First-principles data

In5P4Sb (space group No. 119) by GFN1-xTB (tight binding) => cell volume 558.9 Å³, number of formula units Z 2
Y-Hf-Ni compound YHfNi (space group No. 129) by DFT-r2SCAN => cell volume (6 atoms) 128.9 Å³
mercury magnesium selenide (HgMg3Se4) (space group No. 215) by LAK => cell volume 221.3 Å³, number of formula units Z 1
Ba-Rh-In compound BaRh2In (space group No. 194) by DFT-r2SCAN => cell volume (Z = 2) 207.5 Å³
Li-Au compound LiAu4 (space group No. 87) by DFT-PBEsol => cell volume (10 atoms) 162.8 Å³
Ba-Ag-Tl compound BaAg2Tl (space group No. 51) by DFT-r2SCAN => cell volume 222.3 Å³, number of atoms in the cell 8
α-GeSe by rev-vdW-DF2 => cell volume (8 atoms) 187.2 Å³, volume per atom 23.40 Å³
HfSiO4 (space group No. 216) by DFT-PBEsol => cell volume (24 atoms) 551.4 Å³, volume per atom 22.98 Å³
lithium manganese iodide (LiMnI3) (space group No. 12) by r2SCAN+rVV10 => cell volume 702.8 Å³, number of atoms in the cell 20
Cs4Na2Li2TeSe3 (space group No. 42) by DFT-PBEsol => cell volume (48 atoms) 1541 Å³
Al3AsSb2 (space group No. 156) by DFT-r2SCAN => cell volume 163.6 Å³, number of formula units Z 1
B3 AlSb by PET-OMat-S (machine-learned potential) => cell volume 241.8 Å³, number of atoms in the cell 8, volume per atom 30.23 Å³
Ge3STe5 (space group No. 156) by DFT (LDA) => cell volume 228.6 Å³, number of atoms in the cell 9
B2 MgAg (space group No. 221) by vdW-DF-C09 => cell volume 35.64 Å³, number of atoms in the cell 2
GeSbSe (space group C2/m) by r2SCAN+D3(BJ) => cell volume (12 atoms) 339.3 Å³
strontium hafnium zirconium nitride (SrHfZr2N4) (space group No. 160) by DFT-r2SCAN => cell volume (hexagonal axes, 24 atoms) 314.2 Å³